Computed values

Q: What does the study of adsorption in HSE06+D4 (starting from r2SCAN+rVV10's structures) give for a (010)-oriented Cd2ZnTe3 surface [Cc]?
A: The energy change on oxygen adsorption using the HSE06 hybrid functional with Grimme's D4 dispersion is 2.04 eV, the energy change on sulfur adsorption using the HSE06 hybrid functional with Grimme's D4 dispersion is 0.54 eV and the HSE06+D4 adsorption energy difference (O minus S) is 1.497 eV.

Task: estimate the the study of adsorption in HSE06+D4 (starting from r2SCAN+rVV10's structures) result for a (010)-oriented Mg3TeSe2 surface [Cc].
Answer: energy change on oxygen adsorption using the HSE06 hybrid functional with Grimme's D4 dispersion 1.02 eV, energy change on sulfur adsorption using the HSE06 hybrid functional with Grimme's D4 dispersion 0.23 eV and HSE06+D4 adsorption energy difference (O minus S) 0.792 eV